According to r2SCAN meta-GGA, orthorhombic Sc2NiGa2 (Amm2, No. 38) has a volume of the unit cell of 170.5 Å³, a number of formula units Z of 2 and a volume per atom of 17.05 Å³.

According to r2SCAN+rVV10, trigonal Sn2(BO3)I (P321, No. 150) has a volume of the unit cell of 146.2 Å³ and a number of formula units Z of 1.

According to r2SCAN+rVV10, tetragonal K2BaTiS4 (I-42m, No. 121) has a volume of the unit cell (16 atoms) of 435.5 Å³ and a volume per atom of 27.22 Å³.

According to r2SCAN meta-GGA, tetragonal ScZrTi2Bi2 (I4mm, No. 107) has a volume of the unit cell (12 atoms) of 262.7 Å³.

According to r2SCAN+D3(BJ), tetragonal BaCu2P2 (P4/nmm, No. 129) has a volume of the unit cell (Z = 2) of 178.0 Å³.

According to DFT (PBEsol), hexagonal Pt6GeSi2 (P-62m, No. 189) has a volume of the unit cell (9 atoms) of 132.3 Å³.

According to r2SCAN meta-GGA, Sc3Al (Immm) has a volume of the unit cell (Z = 2) of 176.4 Å³.

According to r2SCAN meta-GGA, orthorhombic GaAlPBi (Pmm2, No. 25) has a volume of the unit cell (Z = 1) of 102.7 Å³.

At the rVV10 level, WF3 (C2/m) shows a volume of the unit cell of 195.1 Å³ and a number of atoms in the cell of 16.

According to r2SCAN meta-GGA, orthorhombic ScZnSi (Pnma, No. 62) has a volume of the unit cell (12 atoms) of 197.9 Å³.

According to r2SCAN meta-GGA, orthorhombic TiV5Cr6 (Immm, No. 71) has a volume of the unit cell of 317.3 Å³, a number of formula units Z of 2 and a volume per atom of 13.22 Å³.

At the LDA+U level, cubic Mg6TiO8 (Fm-3m, No. 225) shows a volume of the unit cell (Z = 4) of 581.5 Å³.

According to PET-OMAD-S (machine-learned potential), Ga2PSb (P-4m2) has a volume of the unit cell of 96.03 Å³ and a number of atoms in the cell of 4.

According to SCAN, B33 HfPt (Cmcm, No. 63) has a volume of the unit cell (8 atoms) of 145.4 Å³.

At the PET-OMat-S (machine-learned potential) level, rutile titanium dioxide (P42/mnm, No. 136) shows a volume of the unit cell (Z = 2) of 64.21 Å³.

At the DFT-LDA level, trigonal Ga3PAs2 (P3m1, No. 156) shows a volume of the unit cell (6 atoms) of 129.3 Å³ and a volume per atom of 21.55 Å³.

At the PET-MAD-S 1.6 (machine-learned potential) level, tetragonal Ba6CdAu (I4/mmm, No. 139) shows a volume of the unit cell of 772.5 Å³, a number of formula units Z of 2 and a volume per atom of 48.28 Å³.

According to DFT (PBEsol), tetragonal Ag4SeO5 (I4/m, No. 87) has a volume of the unit cell (Z = 2) of 247.4 Å³.

At the PET-OMAD-S (machine-learned potential) level, orthorhombic Hg2CdTe3 (Imm2, No. 44) shows a volume of the unit cell of 414.1 Å³ and a number of atoms in the cell of 12.

According to r2SCAN+rVV10, tetragonal Mo8Cr (I4/mmm, No. 139) has a volume of the unit cell of 272.9 Å³ and a number of atoms in the cell of 18.

At the r2SCAN meta-GGA level, hexagonal Er2Co7B3 (P6/mmm, No. 191) shows a volume of the unit cell of 271.7 Å³, a number of formula units Z of 2 and a volume per atom of 11.32 Å³.

At the HSE06+D3 level, trigonal Pb2Bi2Se5 (P-3m1, No. 164) shows a volume of the unit cell (Z = 1) of 247.6 Å³ and a volume per atom of 27.51 Å³.

According to r2SCAN+SOC, monoclinic Ta4V4Ga3Ge (P2/m, No. 10) has a volume of the unit cell of 180.7 Å³ and a number of formula units Z of 1.

According to r2SCAN meta-GGA, monoclinic LiNb7O12 (P21/c, No. 14) has a volume of the unit cell (80 atoms) of 1011 Å³.